tetragonal SmOBr [P4/nmm, tetragonal] was studied in rev-vdW-DF2, where its net moment equals 1.7 μB/atom.
Within hybrid DFT (HSE06), cubic KHgF3 [Pm-3m, cubic] is found to have a bulk modulus of 57 GPa.
orthorhombic Pr3RuO7 [Amm2, orthorhombic] was studied in DFT (r2SCAN) (remark: 4f levels left out), where its energy above hull equals 0.0 meV/atom, its density equals 6.71 g/cm³ and its net moment without 4f moments equals 0.00 μB per formula unit.
monoclinic Mg5NiO6 [C2/m, monoclinic] was studied in r2SCAN+U, where its distance to the next valence band of its spin equals 0.00 eV.
Within DFT (r2SCAN), Fe3CuAl4 [P4/mmm] is found to have an energy of formation of -0.2 eV/atom.
hexagonal Y3Mg3PtGe2 [P-62m, hexagonal] was studied in DFT (r2SCAN), where its plasma frequency equals 2.35 eV, its rms Fermi velocity equals 3.91 ×10⁵ m/s, its resistivity times mean free path equals 39.6 ×10⁻¹⁶ Ω m², its lowest plasma frequency equals 1.74 eV, its highest plasma frequency equals 3.24 eV and its resistivity times mean free path along best axis equals 24.9 ×10⁻¹⁶ Ω m².
Within hybrid DFT (HSE06), NaBaBi [P-62m] is found to have a calculated least direct gap of 0.90 eV, a calculated band gap with spin-orbit coupling of 0.45 eV and a calculated least direct gap with spin-orbit coupling of 0.45 eV.
CaRhPdGe2 [I-4m2] was studied in DFT (r2SCAN), where its shear modulus equals 41.8 GPa, its Young's modulus equals 111 GPa, its Poisson ratio equals 0.32, its density equals 7.21 g/cm³, its hydrostatic bulk modulus equals 104 GPa and its universal anisotropy index equals 0.24.
tetragonal ZnIn2Ga9 [P4/mmm, tetragonal] was studied in DFT (r2SCAN), where its mean Bader charge (Zn) equals 0.05 e, its mean Bader charge (In) equals 0.26 e and its mean Bader charge (Ga) equals -0.06 e.
La2PtSi2 [C2/m] was studied in DFT (r2SCAN), where its electrons per atom (filled shells, Si 3p) equals 2.8 and its band centre from the Fermi level (filled shells, Si 3p) equals -2.72 eV.
Zr6Co23 [Fm-3m] was studied in DFT (r2SCAN), where its reflectance (450 nm) equals 59 %, its reflectance (550 nm) equals 59 %, its reflectance (633 nm) equals 60 % and its reflectance (650 nm) equals 61 %.
Within DFT-PBEsol, Ge3Sn2S2Te3 [R3m] is found to have a volume of 25 Å³/atom.